MoAu6Zn (P4/mmm)
functional: r2SCAN
unit cell volume: 138.0 Å³
number of atoms in the cell: 8

Nb₇Ni₆ (R-3m, No. 166)
functional: r2SCAN
unit cell volume (hexagonal axes, 39 atoms): 558.1 Å³
volume per atom: 14.31 Å³

SbAs2P (Pm)
functional: PW91
unit-cell volume: 99.61 Å³
number of atoms in the cell: 4

Pb6Al2Ge6O21 (P321)
functional: r2SCAN+rVV10
unit-cell volume: 493.5 Å³
number of atoms in the cell: 35

CuHg₂AlS₄ (I-4, No. 82)
functional: HSE06
cell volume V (Z = 2): 351.4 Å³

GaBN₂ (P-6m2, No. 187)
functional: BEEF-vdW
remark: doubtful: it relaxed to a cell whose proportions differ from the given one's by over 8%
cell volume V (4 atoms): 58.51 Å³

TlInGaPb₃ (P4/nmm, No. 129)
functional: r2SCAN
volume of the unit cell: 337.9 Å³
number of formula units Z: 2

Rb₃Tb₂DyTe₆ (C2/m, No. 12)
functional: r2SCAN+rVV10
unit cell volume (24 atoms): 882.2 Å³
volume per atom: 36.76 Å³